| Compound | Space group | Case | Method | Remark | Result |
|---|---|---|---|---|---|
| ZnLi2SiTe4 | I-42m | - | r²SCAN+rVV10 | - | calculated band gap 1.3 eV |
| MgBaO2 | P3121 | electrons as charge carriers | r²SCAN + SOC | - | highest power factor over relaxation time (300 K) 2.8 ×10¹⁰ W/(m K² s); highest power factor over relaxation time (600 K) 7.5 ×10¹⁰ W/(m K² s); highest power factor over relaxation time (900 K) 13 ×10¹⁰ W/(m K² s) |
| ScInO3 | R3m | - | r²SCAN | - | lattice constant a 3.437 Å; lattice constant c 18.94 Å |
| Sn2CdMgAs4 | I-4 | point defect V_Cd, in the growth that favours it most | r²SCAN+rVV10 with HSE06 band edges | further charges may be stable | formation energy with Fermi level in mid gap 1.94 eV |
| VNi3S4 | P-43m | - | r²SCAN | - | colour CIELAB (L*) 68; colour CIELAB (a*) -3; colour CIELAB (b*) 1; colour CIELAB (C*) 3 |
| VSi2/BeTe(110) Schottky junction | - | - | r²SCAN | - | interface energy 1.83 J/m² |
| InPt2La4 | Pbam | - | r²SCAN | - | site moments (In) 0.04 μB |
| Ni2AgTeO6 | P1 | - | HSE06 | - | calculated least direct gap 1.44 eV; calculated band gap with spin-orbit coupling 1.30 eV |